Compound & Space group & System & Method & Remark & ΔH$_f$ (E$_F$ = E$_{VBM}$ + E$_g$/2) [eV] \\
\hline
alpha-MoO3 & Pnma & C on O's site, site 4c at 0.09 0.25 0.52, in equilibrium with the phases into which the crystal would decompose & r2SCAN+rVV10 with HSE06 band edges & - & 3.84 \\
CdGa4As4S & R3m & interstitial H, in the growth that favours it most & r2SCAN with HSE06 band edges & - & 1.79 \\
CuPdSbS$_3$ & P2$_1$2$_1$2$_1$ & vanadium substitutional on copper, optimal growth conditions for forming the defect & r2SCAN with HSE06 band edges & further charges may be stable & 1.64 \\
γ-yttrium disilicate & - & V$_\text{Y}$ defect, optimal growth conditions for forming the defect & r2SCAN with HSE06 band edges & - & 2.42 \\